Computed values

## CsYTe₃O₈ in R3̄, rhombohedral
vdW-DF-cx results
unit-cell volume (hexagonal axes, Z = 6): 1331 Å³